First-principles data

crystal & symmetry & theory & result \\
\hline
TeOF2 & P21 & r²SCAN+rVV10 & nearest-neighbour bond length d(Te–O) 1.92 Å; nearest-neighbour bond length d(Te–F) 1.93 Å \\
Na2CoAuH6 & P-3m1 & r2SCAN meta-GGA & nearest-neighbour bond length d(Co–H) 1.54 Å; nearest-neighbour bond length d(Au–H) 2.12 Å; nearest-neighbour bond length d(Na–H) 2.40 Å \\